Calculated properties

| formula | symmetry | system | method | remark | result |
|---|---|---|---|---|---|
| Ag2SnTe2S | Cmc21 | - | HSE06 + SOC | - | undoped Seebeck coefficient (c, 300 K) -681 μV/K; undoped Seebeck coefficient (c, 600 K) -327 μV/K; undoped Seebeck coefficient (c, 900 K) -212 μV/K |
| TiCr2Na2Se6 | C2/m | - | DFT (r2SCAN) | - | mean electron mass 2.00 electron masses |
| CaCTeO5 | Pbca | neutral missing calcium atom, Ca-rich regime | DFT (r2SCAN) | - | defect formation energy 11.28 eV |
| CuNiTe4 | P2/m | - | DFT (r2SCAN) | - | density of states within about 0.4 eV of the Fermi level 0.531 states/eV per atom |
| NbPO5 | P42/m | (001) surface | DFT (r2SCAN) | - | surface ionization energy 7.98 eV |
| BaSrZnS3 | Pnma | - | r2SCAN+rVV10 | - | electron mass (along b) 0.30 m_e; electron mass (along a) 0.65 m_e; electron mass (along c) 0.88 m_e |
| cubic PbSe(110) on top of orthorhombic BaNb2O6(010) | - | - | r2SCAN+rVV10 | - | work of separation 0.61 J/m²; shortest distance across 2.36 Å; interface dipole 0.07 eV |
| AgCSO3F3 | R-3 | (0001) surface, outermost layer 3 F, subsurface C | r2SCAN+rVV10 | - | surface energy 0.08 J/m² |
| IrSiTe | P21/c | electrons | r2SCAN + SOC | The undoped crystal's own electrons and holes change the coefficient by 10 μV/K or more up to 10¹⁸ per cm³ at 900 K, and the second set's often at heavier doping and lower temperature too. Those values hang on the gap, and on giving electrons and holes the same relaxation time. r2SCAN usually makes a gap too narrow. HSE06 gives these bands a gap of 1.51 eV | highest power factor over relaxation time (300 K) 25 ×10¹⁰ W/(m K² s); highest power factor over relaxation time (600 K) 53 ×10¹⁰ W/(m K² s); highest power factor over relaxation time (900 K) 66 ×10¹⁰ W/(m K² s) |
| InPS2Se2 | C2 | - | PET-MAD-S 1.6 (machine-learned potential) | - | bulk modulus 20 GPa |
| Al4Pd3Ge | R-3m | - | DFT (r2SCAN) | - | net moment 0.00 μB per atom |
| C10H8MnO6 | C2/c | - | r2SCAN+rVV10 | - | volume 10.1 Å³ per atom |